r2SCAN meta-GGA predicts that rhombohedral Th₂Zn₁₇ (R3̄m) has a smallest zinc–zinc separation d_min of 2.56 Å and a first-neighbor distance r(Th–Zn) of 3.13 Å.
r2SCAN meta-GGA gives monoclinic Ca₂CuGe (P2₁/m) a first-neighbor distance r(Cu–Ge) of 2.48 Å and a first-neighbor distance r(Ca–Cu) of 2.93 Å.
r2SCAN meta-GGA predicts that tetragonal Rh₄Zn₃Sb (I4/mmm) has a first-neighbor distance r(Rh–Zn) of 2.59 Å and a first-neighbor distance r(Rh–Sb) of 2.64 Å.
r2SCAN+U predicts that monoclinic CsV₃O(PO₄)(P₂O₇)₂ (Cm) has a first-neighbor distance r(P–O) of 1.51 Å, a first-neighbor distance r(V–O) of 1.79 Å and a first-neighbor distance r(Cs–O) of 3.09 Å.
r2SCAN+rVV10 gives monoclinic FeAgSb₆ (C2/m) a first-neighbor distance r(Fe–Sb) of 2.51 Å and a first-neighbor distance r(Ag–Sb) of 2.72 Å.
r2SCAN meta-GGA predicts that monoclinic barium tellurite (P2₁/m) has a first-neighbor distance r(Te–O) of 1.87 Å and a first-neighbor distance r(Ba–O) of 2.76 Å.
r2SCAN meta-GGA gives tetragonal TiTaIn₂ (P4/mmm) a smallest indium–indium separation d_min of 2.95 Å, a smallest tantalum–tantalum separation d_min of 2.95 Å and a smallest titanium–titanium separation d_min of 2.95 Å.
r2SCAN+U gives triclinic LiFeV(PO₄)₂F₂ (P1) a first-neighbor distance r(P–O) of 1.51 Å, a first-neighbor distance r(V–O) of 1.78 Å, a first-neighbor distance r(V–F) of 1.88 Å, a first-neighbor distance r(Li–F) of 1.91 Å and a first-neighbor distance r(Fe–O) of 1.95 Å.
r2SCAN meta-GGA predicts that tetragonal YAl₆ (P4/nbm) has a smallest aluminum–aluminum separation d_min of 2.51 Å and a first-neighbor distance r(Y–Al) of 3.15 Å.
r2SCAN meta-GGA gives A-type lanthanum(III) oxide a first-neighbor distance r(La–O) of 2.37 Å.
r2SCAN+rVV10 predicts that orthorhombic Tl₂AgSrCl₅ (Cmc2₁) has a first-neighbor distance r(Ag–Cl) of 2.52 Å, a first-neighbor distance r(Sr–Cl) of 2.87 Å and a first-neighbor distance r(Tl–Cl) of 3.11 Å.
r2SCAN+rVV10 predicts that monoclinic C₂₂H₁₂S₄ (C2/c) has a first-neighbor distance r(C–H) of 1.08 Å, a smallest carbon–carbon separation d_min of 1.36 Å and a first-neighbor distance r(C–S) of 1.72 Å.
r2SCAN+rVV10 predicts that monoclinic K₃Sr₂USe₆ (C2/m) has a first-neighbor distance r(U–Se) of 2.78 Å, a first-neighbor distance r(Sr–Se) of 3.09 Å and a first-neighbor distance r(K–Se) of 3.23 Å.
r2SCAN meta-GGA gives tetragonal ZrTaNb (I4mm) a first-neighbor distance r(Ta–Nb) of 2.77 Å and a first-neighbor distance r(Zr–Nb) of 3.03 Å.
r2SCAN meta-GGA gives tetragonal FePt₂Ag (P4/mmm) a first-neighbor distance r(Fe–Pt) of 2.61 Å and a smallest silver–silver separation d_min of 2.83 Å.
r2SCAN meta-GGA predicts that hexagonal Ti₂Nb₃Ru (P6₃/mmc) has a first-neighbor distance r(Nb–Ru) of 2.61 Å and a first-neighbor distance r(Ti–Nb) of 3.00 Å.